DFT results

crystal	space group	case	functional	remark	result
cubic Sc4Ga2O	Fd-3m, #227	temperature: 300	Boltzmann equation in PET-OMat, on a structure that the potential relaxed and DFT didn't	without scattering by electrons or spins; metallic, and in good metals electrons carry most of the heat; the lattice part leaves out scattering by electrons, so may be too high	average κL at 300 K (MLIP, BTE) 1.44 W m⁻¹ K⁻¹; lattice thermal conductivity along the most conductive direction at 300 K from the Boltzmann transport equation with a machine-learned potential 1.44 W m⁻¹ K⁻¹; lattice thermal conductivity along the least conductive direction at 300 K (BTE, machine-learned potential) 1.44 W m⁻¹ K⁻¹; κL,max/κL,min at 300 K (MLIP, BTE) 1.00; average lattice thermal conductivity without isotope scattering at 300 K from the Boltzmann transport equation with a machine-learned interatomic potential 1.44 W m⁻¹ K⁻¹; 300 K lattice thermal conductivity (LTC) along a from the Peierls–Boltzmann equation using a machine-learned potential 1.44 W m⁻¹ K⁻¹
FeSi-type RuGe	-	(111) surface plane, outermost layer Ru, subsurface 3 Ge, from the bulk band edges	r2SCAN	-	surface EA 4.4 eV